formula & space group & method & result \\
\hline
Rh$_{4}$Er$_{3}$Ge$_{13}$ & Pm$\bar{3}$n, #223 & r²SCAN & energy above the convex hull 73 meV per atom; Fermi-level density of states 0.27 per eV per atom; γ$_{bare}$ 12.8 mJ/(mol K²); crystal density 8.68 g/cc \\
Co$_{3}$Cu$_{6}$Y$_{3}$Ba$_{6}$O$_{22}$ & P2/m, #10 & r2SCAN+U & energy above the convex hull 27 meV per atom; Fermi-level density of states 0.10 per eV per atom; γ$_{bare}$ 9.2 mJ/(mol K²); crystal density 6.36 g/cc \\
Cu$_{2}$BS$_{3}$ & Cc, #9 & r²SCAN & energy above the convex hull 2 meV per atom; atomization energy per atom 4.22 eV per atom; Fermi-level density of states 0.53 per eV per atom; γ$_{bare}$ 7.50 mJ/(mol K²); crystal density 4.28 g/cc \\
PuNiTlS$_{3}$ & Cmcm, #63 & r²SCAN & energy above the convex hull 19 meV per atom; atomization energy per atom 4.31 eV per atom; Fermi-level density of states 0.27 per eV per atom; γ$_{bare}$ 3.84 mJ/(mol K²); crystal density 7.05 g/cc; SOC-corrected formation energy -1.147 eV per atom \\
SnRhSc$_{2}$ & P4/mmm, #123 & r²SCAN & energy above the convex hull 96 meV per atom; atomization energy per atom 4.99 eV per atom; Fermi-level density of states 0.50 per eV per atom; γ$_{bare}$ 4.72 mJ/(mol K²); crystal density 6.59 g/cc; SOC-corrected formation energy -0.798 eV per atom \\
Al$_{4}$CuCa$_{2}$Ge$_{2}$ & I4/mmm, #139 & r²SCAN & energy above the convex hull 29 meV per atom; atomization energy per atom 3.79 eV per atom; Fermi-level density of states 0.31 per eV per atom; γ$_{bare}$ 6.48 mJ/(mol K²); crystal density 3.77 g/cc \\
MnPt5Zn6 & Cmmm & r²SCAN & energy above the convex hull 24 meV per atom; atomization energy per atom 3.95 eV per atom; Fermi-level density of states 0.25 per eV per atom; γ$_{bare}$ 7.1 mJ/(mol K²); crystal density 13.86 g/cc; SOC-corrected formation energy -0.546 eV per atom \\
In$_{2}$Pd$_{3}$Y & Pnma, #62 & r²SCAN & energy above the convex hull 0.0 meV per atom; atomization energy per atom 4.33 eV per atom; Fermi-level density of states 0.36 per eV per atom; γ$_{bare}$ 5.10 mJ/(mol K²); crystal density 9.25 g/cc \\
Sn$_{6}$InIr$_{4}$ & I$\bar{4}$2m, #121 & r²SCAN & energy above the convex hull 80 meV per atom; atomization energy per atom 4.81 eV per atom; Fermi-level density of states 0.28 per eV per atom; γ$_{bare}$ 7.3 mJ/(mol K²); crystal density 11.27 g/cc; SOC-corrected formation energy -0.200 eV per atom \\
Au$_{2}$MnBr$_{6}$ & C2/c, #15 & r2SCAN+U+rVV10 & energy above the convex hull 132 meV per atom; Fermi-level density of states 0.50 per eV per atom; γ$_{bare}$ 10.62 mJ/(mol K²); crystal density 6.09 g/cc; SOC-corrected formation energy -0.385 eV per atom \\
Ti13Co8Al9 & R3m & r²SCAN & energy above the convex hull 0.0 meV per atom; atomization energy per atom 4.86 eV per atom; Fermi-level density of states 0.31 per eV per atom; γ$_{bare}$ 21.6 mJ/(mol K²); crystal density 5.25 g/cc \\
RhNi$_{6}$Fe & P4/mmm, #123 & r²SCAN & energy above the convex hull 29 meV per atom; atomization energy per atom 4.79 eV per atom; Fermi-level density of states 0.99 per eV per atom; γ$_{bare}$ 18.64 mJ/(mol K²); crystal density 9.46 g/cc \\
PaCm$_{4}$O$_{10}$ & I4/mmm, #139 & r²SCAN & energy above the convex hull 12 meV per atom; atomization energy per atom 6.70 eV per atom; Fermi-level density of states 0.39 per eV per atom; γ$_{bare}$ 1.12 ×10⁻⁴ k_B/K per atom; crystal density 11.44 g/cc; net magnetic moment 25 μB per formula unit \\
CuSr$_{2}$H$_{6}$ & I4/mmm, #139 & r²SCAN & energy above the convex hull 40 meV per atom; atomization energy per atom 2.81 eV per atom; Fermi-level density of states 0.12 per eV per atom; γ$_{bare}$ 2.52 mJ/(mol K²); crystal density 4.04 g/cc \\
Ga$_{2}$CuRhLa & P4/nmm, #129 & r²SCAN & energy above the convex hull 43 meV per atom; atomization energy per atom 4.44 eV per atom; Fermi-level density of states 0.74 per eV per atom; γ$_{bare}$ 8.75 mJ/(mol K²); crystal density 7.91 g/cc \\
SnAuCoSe$_{3}$ & Cmcm, #63 & r²SCAN & energy above the convex hull 90 meV per atom; atomization energy per atom 3.40 eV per atom; Fermi-level density of states 0.28 per eV per atom; γ$_{bare}$ 3.96 mJ/(mol K²); crystal density 7.79 g/cc; SOC-corrected formation energy -0.231 eV per atom \\